Calculations on C2 Mo1 Si1 (R3m) with PET-MAD-S 1.6 (machine-learned potential) (remark: without LO-TO splitting) yield a highest zone-center phonon frequency of 766 cm⁻¹.
Calculations on Bi1 Pd4 Sn1 (F-43m) with HSE06 (remark: without LO-TO splitting) yield a highest zone-center phonon frequency of 277 cm⁻¹.
Calculations on Ag1 Co1 S2 (P6_3/mmc) with r2SCAN (remark: without LO-TO splitting) yield a highest zone-center phonon frequency of 415 cm⁻¹.
With PET-OMAD-S (machine-learned potential), we obtain for Ge1 Pt1 Ti1 (P6_3mc) (remark: without LO-TO splitting) a highest zone-center phonon frequency of 250 cm⁻¹.
With GAM, we obtain for Be1 Hg1 Mn1 Te3 (Imm2) (remark: not the ground state; without LO-TO splitting) a highest zone-center phonon frequency of 405 cm⁻¹.
With HSE06, we obtain for BaMoBiO6 (P312) (remark: without LO-TO splitting) a highest zone-center phonon frequency of 724 cm⁻¹.
Calculations on Hg1 Mg1 Te2 (Pmn2_1) (at 1 GPa) with PBEsol (remark: without LO-TO splitting) yield a highest zone-center phonon frequency of 269 cm⁻¹.
With r2SCAN, we obtain for marcasite lithium superoxide (remark: without LO-TO splitting) a highest zone-center phonon frequency of 1247 cm⁻¹.
Calculations on Sc2S (P4/nmm) with PET-OMat-S (machine-learned potential) (remark: without LO-TO splitting) yield a highest zone-center phonon frequency of 354 cm⁻¹.
With PET-OMat-S (machine-learned potential), we obtain for Mn5 Ni3 Pd1 Pt1 (Amm2) (remark: without LO-TO splitting) a highest zone-center phonon frequency of 257 cm⁻¹.
With PBEsol, we obtain for Be1 Hg3 S4 (I-42m) (remark: without LO-TO splitting) a highest zone-center phonon frequency of 506 cm⁻¹.
With r2SCAN, we obtain for C49 TiSi2 (Cmcm) (+1% biaxial strain in the (100) plane) (remark: without LO-TO splitting) a highest zone-center phonon frequency of 466 cm⁻¹.